DFT results

When interstitial Cu in MgB$_7$ [Imma, no. 74] is calculated with r²SCAN, the volume change on inserting one Cu atom is 9.1 Å³ and the change in total magnetization of the cell upon insertion of one Cu atom is 0.00 Bohr magnetons.